Simulation summary

PET-MAD-S 1.6 (machine-learned potential) predicts that Pb3C2Ge (P3m1) has a conventional cell volume (6 atoms) of 137.8 Å³.
MACE-MPA-0 (machine-learned potential) predicts that WNb2Mo3Co7 (R3m) has a volume of the unit cell (hexagonal axes, 39 atoms) of 510.3 Å³.
DFT (PBEsol) gives PbO (lead(II) oxide) (Fm-3m) a unit cell volume (Z = 4) of 138.8 Å³ and a volume per atom of 17.35 Å³.
HSE06 hybrid DFT predicts that Sr3MgCo2O6 (C2) (remark: not the ground state) has a unit cell volume of 366.2 Å³, a number of formula units Z of 2 and a volume per atom of 15.26 Å³.
r2SCAN meta-GGA gives LiCu3Si (Cmcm) a volume of the unit cell of 230.6 Å³, a number of atoms in the cell of 20 and a volume per atom of 11.53 Å³.
PBE+U gives GdNiGa2Al2 (Cmcm) a unit cell volume (Z = 4) of 421.9 Å³.
MACE-MPA-0 (machine-learned potential) gives LiCoAs (P4/nmm) a volume of the unit cell (6 atoms) of 88.49 Å³ and a volume per atom of 14.75 Å³.
HSE06 hybrid DFT gives Ti3Zn2NiInAl2 (Amm2) a conventional cell volume (18 atoms) of 278.0 Å³ and a volume per atom of 15.45 Å³.